Computed values

Calculations on Ag2CuSiS4 (I-4) with PBEsol yield a B0 of 79 GPa.
Calculations on Ti3Fe5P4 (Pm) with r²SCAN yield a bare plasma frequency ωpl of 1.30 eV, an rms electron group velocity at EF of 1.37 ×10⁵ m/s, a figure of merit ρ0λ of 42.7 ×10⁻¹⁶ Ω m², a minimum unscreened plasma frequency of 0.88 eV, a maximum plasma frequency of 1.63 eV and a best-axis ρλ of 29.7 ×10⁻¹⁶ Ω m².
With r²SCAN, we obtain for Ti4W5 (P-3m1) (+1% biaxial strain in the (10-10) plane) a unit-cell edge length c of 8.147 Å, a density of 12.67 g/cm3, an avg. NN distance rNN of 2.629 Å, a shortest center-to-vertex distance in the Ti coordination polyhedron of 2.621 Å, a maximum first-shell bond length around titanium of 3.192 Å and a strain perpendicular to the (10-10) plane of -0.996 %.
Calculations on the point defect Va_Ge in double perovskite La2MgGeO6 with HSE06 yield a (2-/4-) defect level above the top of the valence band of 1.81 eV and a (2-/4-) defect level below the bottom of the conduction band of 4.19 eV.
With r2SCAN+rVV10, we obtain for amorphous Ge23Sn14Te32Se31 (remark: a learned potential made the glass) a harmonic phonon specific heat at 500 K of 0.249 J/(g K) and a harmonic phonon specific heat at 600 K of 0.250 J/(g K).
With r²SCAN, we obtain for HfTi4Zn5 (P4/mmm) a Bader partial charge averaged over Hf sites of 1.04 e, a Bader partial charge averaged over Ti sites of 1.08 e and a Bader partial charge averaged over Zn sites of -1.07 e.
With r²SCAN, we obtain for Eu2Cu5Al5 (Pmmm) a Bader partial charge averaged over Eu sites of 1.29 e, a Bader partial charge averaged over Cu sites of -1.16 e and a Bader partial charge averaged over Al sites of 0.64 e.
With r²SCAN, we obtain for ZrTiGa (P4/nmm) a saturation magnetization of 0.18 T and a Fermi-level spin polarization of 13 %.
With r²SCAN, we obtain for FeRh6Pt (P-6m2) an atomic volume of 13.8 Å^3/atom.
With r²SCAN, we obtain for Pd8Cu2Au3 (P2/m) a DOS at the Fermi level of 1.03 per eV per atom.
With r2SCAN + spin-orbit coupling, we obtain for InS (R3m) an intrinsic a-axis conductivity normalised by the relaxation time τ at 900 K of 0.0016 ×10¹⁸ per Ω m s and a c-axis electrical conductivity per relaxation time σ/τ of the undoped material at 900 K of 0.0033 ×10¹⁸ per Ω m s.
Calculations on Sr5CaAg6 (Immm) with r²SCAN yield a bare conduction-electron plasma energy Ep of 5.13 eV, a smallest principal Drude plasma energy ħω_p of 4.98 eV, an energy of the lowest plasmon mode of 4.23 eV, a width of the transparent window on the high-energy side of the plasmon of 0.00 eV, a solar absorptivity of the opaque material of 38 % and a daylight transmittance of a 10 nm film of 40 %.
Calculations on U2W3Si4 (P2_1/c) with r²SCAN yield a bare plasma frequency ωpl of 2.01 eV, an rms electron group velocity at EF of 1.98 ×10⁵ m/s, a figure of merit ρ0λ of 27.2 ×10⁻¹⁶ Ω m², a minimum unscreened plasma frequency of 1.86 eV, a maximum plasma frequency of 2.21 eV and a best-axis ρλ of 24.6 ×10⁻¹⁶ Ω m².
Calculations on CaRuNiSi2 (I-4m2) (on the lattice of CaRuPtSi2) with PBEsol yield an electronic DOS in a window of about ±0.2 eV centered on the Fermi energy of 0.485 states/eV per atom, a free-carrier plasma energy averaged over all directions of 4.146 eV, a ħω_p,ab of 3.970 eV, a Drude ħω_p (c-axis component) of 4.475 eV, a ρ × λ (directional average) of 14.88 10⁻¹⁶ Ω m² and an in-plane ρλ product of 15.45 10⁻¹⁶ Ω m².
With r2SCAN+rVV10, we obtain for the rhombohedral SrSn2As2(0001)/tetragonal MgF2(100) interface a shortest interfacial contact distance of 3.03 Å and an interface dipole Δ of -0.13 eV.
With r2SCAN+rVV10, we obtain for Cs2PtBrCl5 (I4mm) an atomic volume of 29.7 Å^3/atom.
With PBEsol, we obtain for Ag2ZnSiS4 (I-4) an atomic volume of 20.2 Å^3/atom.
Calculations on NaCs4NBr2 (R-3m) with MACE-MPA-0 (machine-learned potential) yield a lowest q = 0 optical phonon frequency ν_opt (minus sign if imaginary) of -28.53 1/cm.
Calculations on Y2Pd3Ga9 (C2/c) with r²SCAN yield an Y-4d N(EF) per eV per Y atom of 0.71, a Pd-4d N(EF) per eV per Pd atom of 0.34, a Ga-4s N(EF) per eV per Ga atom of 0.13 and a Ga-4p N(EF) per eV per Ga atom of 0.22.
With r2SCAN + spin-orbit coupling, we obtain for V2Ga (Cmcm) a MAE per unit volume of 0.080 MJ/m³ and an anisotropy energy E_ani of 0.021 meV per magnetic atom.
Calculations on a small electron polaron in AgBiF4 (P4/mmm) with r²SCAN (remark: no self-trapped carrier was found) yield a self-trapping energy EST of 0.00 eV.
Calculations on the neutral point defect Va_B in Ti3B4 (Immm) (site 4i at 0 0 0.44, B-rich) with r²SCAN yield a ΔEf without atomic relaxation of 4.00 eV and a total magnetic moment change ΔM of 0.0 μB.
Calculations on the Mg2PtH (110) surface (I4/mcm) with r²SCAN yield a specific surface energy of 0.98 J/m².
Calculations on La3Mg3Pt2Au (P-62m) with r²SCAN (remark: metallic, and in good metals electrons carry most of the heat) yield a bulk modulus divided by modulus of rigidity of 2.78, a speed of sound (longitudinal) of 3.59 km s⁻¹, a sound velocity vT (shear mode) of 1.77 km s⁻¹, a Debye-averaged speed of sound of 1.99 km s⁻¹, a ΘD of 205 K and a lower limit of lattice thermal conductivity of 0.48 W/(m K).
Calculations on LaFe9Si4 (I4/mcm) with r²SCAN yield a 3p orbital population per Si atom (occupied states) of 3.2 and a centroid of the occupied Si 3p PDOS (EF = 0) of -4.00 eV.
With HSE06, we obtain for CsLi2Cu2Br6 (P-1) a largest sphere-integrated Cu moment magnitude of 0.31 μB.
Calculations on the HfFeSi (001) surface (Pnma) (Hf-terminated, with Si beneath) with r²SCAN yield a perpendicular relaxation of the outermost hafnium atoms away from the slab's central plane of -0.07 Å.
With r²SCAN, we obtain for Y3Co2Al7 (R-3m) a main component Vzz of the EFG tensor at Co of -6.00 ×10²¹ V/m², a cobalt electric field gradient (EFG) asymmetry parameter of 0.34, an unsigned quadrupole coupling constant (QCC) of Co of 61.0 MHz and a highest Co NQR frequency of 12.9 MHz.
With r²SCAN, we obtain for Na2PmSmS4 (P2/m) a heat of formation of -2.10 eV atom⁻¹.
With r²SCAN, we obtain for BaSr2BiO6 (P2_1/c) a net spin magnetic moment including spin–orbit interaction of 1.00 μB per formula unit.
With r2SCAN+rVV10, we obtain for Ba3Te2Se (P-3m1) an atomic volume of 40.7 Å^3/atom.
With r2SCAN+rVV10, we obtain for Be2(BO3)(NO3) (C2) a density of 2.27 g/cm3 and an atomization energy per atom of 5.56 eV atom⁻¹.